First-principles data

Within r2SCAN+rVV10, AuInS$_2$ (gold indium sulfide) [P2$_1$] is found to have a cell volume V (Z = 2) of 193.1 Å³ and a volume per atom of 24.14 Å³.
vacancy-ordered double perovskite cesium tellurium bromide was studied in r2SCAN+SOC, where its volume of the conventional unit cell equals 1357 Å³ and its number of atoms in the cell equals 36.
ZnSn$_2$SiO$_5$ [I4mm] was studied in r2SCAN+rVV10, where its unit-cell volume (Z = 2) equals 230.6 Å³ and its volume per atom equals 12.81 Å³.
Within PBE, Al$_2$NP [P3m1] is found to have a volume of the unit cell of 61.31 Å³, a number of atoms in the cell of 4 and a volume per atom of 15.33 Å³.
magnesium orthosilicate (Mg$_2$SiO$_4$) [P6$_3$mc] was studied in rigid-ion Morse (force field), where its unit cell volume (Z = 2) equals 155.7 Å³ and its volume per atom equals 11.12 Å³.
Hg2CuTi-type Mn$_2$NiAl was studied in r2SCAN, where its volume of the unit cell equals 205.8 Å³ and its number of formula units Z equals 4.
Within r2SCAN, KCuSi$_4$O$_9$ [C2/m] is found to have a unit cell volume (60 atoms) of 939.6 Å³.
Within r2SCAN+rVV10, K2La6OsI12 [P21/c] is found to have a unit cell volume (42 atoms) of 1797 Å³.
Ga$_4$SnBi$_2$Se (gallium tin bismuth selenide) [I-42m] was studied in HSE06, where its unit-cell volume (16 atoms) equals 473.4 Å³.
Within PBEsol, intermetallic PtAu [Imma] is found to have a unit cell volume (Z = 8) of 256.4 Å³.
PbCdS2 [P3m1] was studied in PBE, where its conventional cell volume (Z = 1) equals 122.8 Å³ and its volume per atom equals 30.71 Å³.
AcNpO$_4$ (actinium neptunium oxide) [P2$_1$/c] was studied in r2SCAN, where its unit cell volume equals 188.6 Å³ and its number of atoms in the cell equals 12.